Q: What does DFT-r2SCAN give for GaPdSc2 [P4/mmm]?
A: The ηQ(Ga) is 0.00, the Ga quadrupolar coupling constant CQ (absolute value) is 3.25 MHz and the highest Ga NQR frequency is 1.63 MHz.

Task: estimate the DFT-r2SCAN result for Pt2RhHf [P4/mmm].
Answer: ηQ(Hf) 0.00, principal EFG component Vzz at the Rh site -3.49 ×10²¹ V/m² and ηQ(Rh) 0.00

Task: estimate the DFT-r2SCAN result for Cu2PtPd [P4/mmm].
Answer: ηQ(Pd) 0.00 and principal EFG component Vzz at the Cu site -0.45 ×10²¹ V/m²

Q: What does DFT-r2SCAN give for Pt9TiHf2 [P4/mmm]?
A: The ηQ(Hf) is 0.00, the principal EFG component Vzz at the Ti site is 0.25 ×10²¹ V/m² and the ηQ(Ti) is 0.00.

Q: What does r2SCAN+rVV10 give for AmLiCs2At6 [Fm-3m]?
A: The ηQ(At) is 0.14.

Task: estimate the DFT-r2SCAN result for YLa2 [Immm].
Answer: ηQ(La) 0.72 and ηQ(Y) 0.05

Task: estimate the DFT-r2SCAN result for Mn5CrTi2B2 [P4/mbm].
Answer: ηQ(B) 0.36, B quadrupolar coupling constant CQ (absolute value) 0.306 MHz and highest B NQR frequency 0.156 MHz

Q: What does DFT-r2SCAN give for Pt15Mn4Hf [P4/mmm]?
A: The ηQ(Hf) is 0.00.

Task: estimate the r2SCAN+rVV10 result for cubic Rb2HgC4N4.
Answer: ηQ(C) 0.00, principal EFG component Vzz at the N site -8.57 ×10²¹ V/m², ηQ(N) 0.00, N quadrupolar coupling constant CQ (absolute value) 4.24 MHz and highest N NQR frequency 3.18 MHz